According to r2SCAN+rVV10, Li2CeAcTe4 [No. 10] has an electron mass (at 14° from [10−1]) of 5.5 m_e, an electron mass (along b) of 5.8 m_e and an electron mass (at 11° from [101]) of 9.7 m_e.